Calculated properties

## η-Cu2In (11-23) surface (P63/mmc, No. 194), half a layer of CuIn termination above Cu
DFT-r2SCAN results
work function: 4.33 eV

## Y3Zn9Al2 (Immm), (011) surface, ending in half a plane of Zn over Zn and YZnAl
DFT-r2SCAN results
work function: 4.06 eV